Computed values

With DFT-r2SCAN, we obtain for tetragonal Pd3YSi in P4mm (remark: metallic, and in good metals electrons carry most of the heat) a bulk over shear modulus of 2.82, a longitudinal sound speed of 4.96 km/s, a transverse sound speed of 2.43 km/s, a mean sound speed of 2.73 km/s, a Debye temperature of 313 K and a minimum lattice thermal conductivity of 0.81 W/(m K).